Computed values

At the DFT-PBEsol level, a 2D form of Mo$_{3}$Nb$_{2}$Se$_{10}$ shows an a-axis length of 3.330 Å, a b lattice parameter of 14.51 Å and an out-of-plane distance between the outermost atoms of 3.393 Å. At the DFT-HSE06 level, monoclinic HfMn$_{2}$S$_{8}$Zr$_{2}$ (C2/m) (remark: doubtful: two programs disagree under PBEsol) shows an a-axis length of 12.12 Å. At the DFT-r2SCAN level, orthorhombic Al$_{4}$Nb$_{3}$TaV$_{4}$ (Pmm2) (+1% (001) biaxial strain) shows an a-axis length of 4.983 Å, a b lattice parameter of 5.182 Å, a length of lattice vector c of 7.297 Å, a mass density of 6.799 g/cm³, a mean distance to the closest neighbouring atom of 2.665 Å and a min. Al–1NN distance of 2.559 Å. At the DFT-PBEsol level, tetragonal GeRh$_{2}$SiSr (I4mm) shows an a-axis length of 4.130 Å, a length of lattice vector c of 10.54 Å, a mass density of 7.285 g/cm³ and a mean distance to the closest neighbouring atom of 2.552 Å. At the DFT-PBE level, inverse spinel In$_{2}$MgS$_{4}$ (Imma) shows an a-axis length of 7.722 Å, a b lattice parameter of 7.650 Å and a length of lattice vector c of 10.820 Å. According to DFT-PBEsol, trigonal Pb$_{4}$Se$_{5}$Sn$_{2}$Te (P3m1) (under 8 GPa pressure) has an a-axis length of 4.145 Å, a length of lattice vector c of 20.38 Å, a mass density of 8.700 g/cm³, a mean distance to the closest neighbouring atom of 2.912 Å, a min. Pb–1NN distance of 2.930 Å and a maximum distance from Pb to its first-shell neighbors of 3.071 Å. At the r2SCAN+D3(BJ) level, monoclinic Bi$_{2}$Se$_{3}$ (C2/m) shows an a-axis length of 7.175 Å, a b lattice parameter of 4.141 Å, a length of lattice vector c of 10.05 Å, a mass density of 7.495 g/cm³, a mean distance to the closest neighbouring atom of 2.895 Å and an average nearest-neighbor distance around Se (CN = 3) of 2.925 Å. As measured, Bi2Se3 (R-3m) has a density of 7.7 g/cm³ (293 K). According to DFT-r2SCAN, monoclinic AuH$_{2}$RbS$_{2}$ (Pm) (remark: doubtful) has an a-axis length of 4.681 Å. At the revPBE level, ScOs2 (P63/mmc) shows an a-axis length of 5.234 Å and a length of lattice vector c of 8.570 Å. Measurements on ScOs2 (P63/mmc) find a = 5.188, c = 8.505 Å (MgZn2 type (C14)). According to DFT-r2SCAN, Au-site Cu (CuAu) in tetragonal AuSr$_{2}$ (I4/mcm) (substitution level 1/8) has an a-axis length of 7.656 Å, a length of lattice vector c of 7.337 Å, an average bond length at the dopant site (10 nearest neighbors) of 3.396 Å and a relative change in volume per atom of -0.131 %. According to DFT-HSE06, orthorhombic LaSe$_{2}$ (Immm) has an a-axis length of 4.340 Å, a b lattice parameter of 5.870 Å, a length of lattice vector c of 13.91 Å, a mass density of 5.564 g/cm³, a mean distance to the closest neighbouring atom of 2.745 Å and a ⟨d$_{NN}$⟩ for Se of 2.652 Å. According to optB86b-vdW, hexagonal Pb$_{3}$Zr$_{5}$ (P6$_{3}$/mcm) has an a-axis length of 8.595 Å and a length of lattice vector c of 5.828 Å. When it is measured, a = 8.529, c = 5.864 Å (D8_8).